First-principles data

1. SrMgF4 (Cmc21): AFQMC on cohesion (against r2SCAN) change in cohesive energy on going from DFT to auxiliary-field QMC -0.06 eV/atom
2. trigonal NaMgAgF6 (P312), on the lattice of NaMgCuF6: SevenNet-l3i5 (machine-learned potential) min. optical phonon freq. at Γ (imag. as negative) 114.3 cm⁻¹
3. CaPt3P (I4mm): DFT-r2SCAN interband part of Im ε(ω) at a photon energy of 0.5 eV 48, interband part of Im ε(ω) at a photon energy of 0.75 eV 31, interband part of Im ε(ω) at a photon energy of 1 eV 21, interband part of Im ε(ω) at a photon energy of 1.25 eV 23, interband part of Im ε(ω) at a photon energy of 1.5 eV 26, interband part of Im ε(ω) at a photon energy of 2 eV 20
4. monoclinic Tl2Mn2SbSe6 (C2/m): r2SCAN+rVV10 occupied Sb 5s band center relative to the Fermi level -8.92 eV, Sb 5p PDOS per atom integrated over occupied states 2.5, Se 4p PDOS per atom integrated over occupied states 4.6, occupied Se 4p band center relative to the Fermi level -3.00 eV
5. tetragonal Sc4IrAu (P4/mmm), on the lattice of Ti4IrAu: TM total magnetic moment per atom 0.49 Bohr magnetons per atom
6. ZrNbCN (Pmma), +0.5% biaxial strain in the (001) plane: TM optical reflectivity at a wavelength of 589 nm 36.95 %, index of refraction at 589 nm 2.449, k at 589 nm 1.908, index of refraction at 193 nm 2.118, k at 193 nm 2.284
7. tetragonal Ca2Sc2Si2O (I4/mmm), negative charge carriers (e⁻): r2SCAN + spin-orbit coupling (remark: The undoped crystal's own electrons and holes change the coefficient by 10 μV/K or more up to 10²⁰ per cm³ at 300 K, up to 10²¹ at 600 K and up to 10²¹ at 900 K, and the second set's often at heavier doping and lower temperature too. Those values hang on the overlap, and on giving electrons and holes the same relaxation time. r2SCAN can close a real gap) S at carrier concentration 1e+18 cm⁻³ and T = 900 K -5 μV/K, S at carrier concentration 1e+19 cm⁻³ and T = 900 K -6 μV/K, S at carrier concentration 1e+20 cm⁻³ and T = 900 K -12 μV/K, S at carrier concentration 1e+21 cm⁻³ and T = 900 K -34 μV/K
8. orthorhombic LaAu2Sb (Pmmn): DFT-r2SCAN Sb quadrupolar coupling constant C_Q (absolute value) 171 MHz, Sb NQR frequency ν_NQR (highest line) 50.0 MHz
9. monoclinic Fr2Mg2Po3 (C2/m): r2SCAN shifted to the HSE06 gap + spin-orbit coupling refractive index extrapolated to infinite wavelength 2.45, ion-clamped dielectric constant 5.98, index of refraction at 589 nm 2.68, double refraction at long wavelengths 0.030, birefringence at 589 nm 0.076, direct absorption edge (α = 1 μm⁻¹) 1.25 eV
10. 1T-VS2, at 1.5 GPa: rev-vdW-DF2 cell volume per atom 16.2 Å3/atom
11. trigonal Y2Rh3PtIn2 (P3m1): DFT-r2SCAN DOS at E_F 0.52 per eV per atom
12. TiRhAl (P-62m): DFT-r2SCAN interband part of Im ε(ω) at a photon energy of 0.5 eV 28, interband part of Im ε(ω) at a photon energy of 0.75 eV 38, interband part of Im ε(ω) at a photon energy of 1 eV 42, interband part of Im ε(ω) at a photon energy of 1.25 eV 35, interband part of Im ε(ω) at a photon energy of 1.5 eV 36, interband part of Im ε(ω) at a photon energy of 2 eV 26
13. rhombohedral Ba6GaN (R-3): DFT-r2SCAN Ba–N nearest-neighbor distance 2.79 Å, Ba–Ga nearest-neighbor distance 3.42 Å
14. monoclinic BiS2 (C2/m), negative charge carriers (e⁻): r2SCAN + spin-orbit coupling (remark: The undoped crystal's own electrons and holes change the coefficient by 10 μV/K or more up to 10¹⁸ per cm³ at 900 K, and the second set's often at heavier doping and lower temperature too. Those values hang on the gap, and on giving electrons and holes the same relaxation time. r2SCAN usually makes a gap too narrow. HSE06 gives these bands a gap of 1.23 eV) S at carrier concentration 1e+18 cm⁻³ and T = 300 K -402 μV/K, S at carrier concentration 1e+19 cm⁻³ and T = 300 K -220 μV/K, S at carrier concentration 1e+20 cm⁻³ and T = 300 K -110 μV/K, S at carrier concentration 1e+21 cm⁻³ and T = 300 K -48 μV/K
15. monoclinic RbTlWS4 (P2_1/m): r2SCAN+rVV10 energy above the ground-state hull 19 meV/atom, cohesive energy 4.27 eV/atom, density ρ 4.83 g/cm³, formation energy with SOC -0.826 eV/atom
16. monoclinic SrV2O2F8 (C2/m), holes: r2SCAN + spin-orbit coupling (remark: The holes are so heavy that they may hop rather than move in bands, which the calculation assumes) S at carrier concentration 1e+18 cm⁻³ and T = 600 K 864 μV/K, S at carrier concentration 1e+19 cm⁻³ and T = 600 K 666 μV/K, S at carrier concentration 1e+20 cm⁻³ and T = 600 K 467 μV/K, S at carrier concentration 1e+21 cm⁻³ and T = 600 K 268 μV/K
17. Se0.87As0.13 glass: r2SCAN+rVV10 (remark: a learned potential made the glass; this method failed its lab check; its conductivities tend to be low) harmonic (Allen-Feldman) thermal conductivity at 100 K 0.128 W m-1 K-1, harmonic (Allen-Feldman) thermal conductivity at 150 K 0.134 W m-1 K-1, harmonic (Allen-Feldman) thermal conductivity at 200 K 0.137 W m-1 K-1, harmonic (Allen-Feldman) thermal conductivity at 250 K 0.138 W m-1 K-1, harmonic (Allen-Feldman) thermal conductivity at 400 K 0.139 W m-1 K-1, harmonic (Allen-Feldman) thermal conductivity at 500 K 0.140 W m-1 K-1
18. monoclinic Ga4SiO8 (C2/m), hydrogen in an interstitial position, in the growth that favours it most: r2SCAN with HSE06 band edges (remark: further charges may be stable) formation energy (charge +1, Fermi level at VBM) -1.71 eV, formation energy (charge -1, Fermi level at VBM) 5.45 eV
19. F-43m HoNiSb(110) on F-43m CdSe(110): r2SCAN+rVV10 work of separation per unit area 1.78 J/m², shortest film–substrate distance 2.47 Å, interface dipole (ID) -0.82 eV
20. rhombohedral Mg3ZnGe2O8 (R-3m): TASK calculated minimum direct energy gap 4.164 eV
21. tetragonal LaAgBi2 (P4/nmm): r2SCAN+rVV10 ΔH_f -0.70 eV/atom
22. aluminum silicon oxynitride glass (Al0.56Si0.44O0.688N0.688): r2SCAN+rVV10 (remark: a learned potential made the glass; this method failed its lab check; its conductivities tend to be low) harmonic (Allen-Feldman) thermal conductivity at 100 K 0.519 W m-1 K-1, harmonic (Allen-Feldman) thermal conductivity at 150 K 0.827 W m-1 K-1, harmonic (Allen-Feldman) thermal conductivity at 200 K 1.06 W m-1 K-1, harmonic (Allen-Feldman) thermal conductivity at 250 K 1.24 W m-1 K-1, harmonic (Allen-Feldman) thermal conductivity at 400 K 1.53 W m-1 K-1, harmonic (Allen-Feldman) thermal conductivity at 500 K 1.63 W m-1 K-1
23. orthorhombic Ca4(CN2)N2 (Pnma), hydrogen in an interstitial position: DFT-HSE06 transition level ε(+1/−1) measured from the VBM 1.99 eV, transition level ε(+1/−1) measured down from the CBM 0.79 eV
24. monoclinic Li3SbSe3S (Cm): DFT-PBEsol (remark: doubtful) effective mass of electrons 0.68 mₑ